DFT results

CaAlB14 [Imma] by DFT-r2SCAN → calcium electric field gradient (V_zz) 2.33 ×10²¹ V/m², EFG asymmetry parameter η at the Ca site 0.78, Ca quadrupolar coupling magnitude 2.29 MHz, highest NQR transition frequency for Ca 0.459 MHz, aluminum electric field gradient (V_zz) 3.91 ×10²¹ V/m², EFG asymmetry parameter η at the Al site 0.85
rhombohedral Sb2SiTe4 [R-3m] by r2SCAN + SOC (remark: The undoped crystal's own electrons and holes change the coefficient by 10 μV/K or more up to 10¹⁸ per cm³ at 300 K, up to 10¹⁹ at 600 K and up to 10²⁰ at 900 K, and the second set's often at heavier doping and lower temperature too. Those values hang on the gap, and on giving electrons and holes the same relaxation time. r2SCAN usually makes a gap too narrow. HSE06 gives these bands a gap of 0.13 eV) → undoped conductivity σ divided by scattering time τ at 300 K 0.51 ×10¹⁸ per Ω m s, undoped conductivity σ divided by scattering time τ at 600 K 3.2 ×10¹⁸ per Ω m s, undoped conductivity σ divided by scattering time τ at 900 K 8.6 ×10¹⁸ per Ω m s
trigonal GaB3As3Sb [P3m1] by DFT (LDA) → lowest optical-branch frequency at the BZ center (negative for an imaginary mode) 60.32 cm^-1
tetragonal MnFeCo2 [P4/mmm], (111) slab by DFT-r2SCAN → workfunction 4.7 eV
α-V2O5 [Pmmn] by r2SCAN + SOC → VB spin splitting 0.00 meV, linear-in-k valence-band spin-splitting parameter 0.00 eV Å, energy separation of the spin-split conduction bands 0.00 meV, spin-splitting parameter α of the conduction band 0.00 eV Å
CuMgRhO4 [Imma] by r2SCAN+U → average Bader volume per Cu atom 9.2 Å^3, average Bader volume per Mg atom 5.4 Å^3, average Bader volume per Rh atom 10.8 Å^3, average Bader volume per O atom 12.9 Å^3
monoclinic BaTeO3 [P2_1/m], La_Ba, in the growth that favours it most by r2SCAN with HSE06 band edges → formation energy in the +2 charge state with the Fermi level at the valence band maximum -1.51 eV, formation energy in the +1 charge state with the Fermi level at the valence band maximum -1.92 eV, formation energy in the -1 charge state with the Fermi level at the valence band maximum 4.71 eV
amorphous Si66Al22Ca12 oxide by r2SCAN+rVV10 (remark: a learned potential made the glass; the cells have voids) → average Born dynamical charge of aluminum 2.69 e, average Born dynamical charge of calcium 2.35 e, average Born dynamical charge of oxygen -1.66 e, average Born dynamical charge of silicon 3.13 e
orthorhombic BiInO3(100) with a hexagonal Be(10-11) overlayer, fit 3 by r2SCAN+rVV10 with HSE06 band edges (remark: this method failed a lab check: a barrier's change between two metals on one substrate) → φ_Bn 1.46 eV, φ_Bp 2.38 eV
tetragonal ErNiB4 [I4/mmm] by DFT-r2SCAN (remark: metallic, and in good metals electrons carry most of the heat) → Pugh's ductility index (B/G) 1.37, longitudinal sound velocity 7.23 km s⁻¹, shear sound velocity 4.40 km s⁻¹, Debye velocity 4.86 km s⁻¹, T_Debye 675 K, minimum phonon thermal conductivity 1.9 W/m-K
hexagonal Hf5Ge3(10-10)/tetragonal TiAl3(001) interface by r2SCAN+rVV10 → shortest interfacial contact distance 2.67 Å
orthorhombic GaAl3N4 [Pmn2_1] by DFT-r2SCAN → position of the strongest Raman peak 600 cm^-1, percentage contribution of the strongest mode to the total integrated Raman intensity 21, Raman scattering efficiency of the most intense mode 29 ×10⁻⁹ per cm per sr, total Raman efficiency S_tot 140 ×10⁻⁹ per cm per sr, average ion-clamped dielectric constant 4.47